Compound & Symmetry & System & Functional & Result \\
\hline
La2PtCu & Amm2 & -1.2% biaxial strain in the (100) plane & LDA & mean density of states in a window of roughly ±0.2 eV centred on E$_F$ 0.937 states/eV per atom; ⟨v$_F$⟩ 3.657 10⁵ m/s \\
Ca$_{33}$Mn$_4$GeO$_{38}$ & R3 & - & r²SCANh & theoretical electronic band gap E$_g$ with SOC included 3.43 eV; density 3.61 g/cm3; energy relative to competing phases 42 meV/atom \\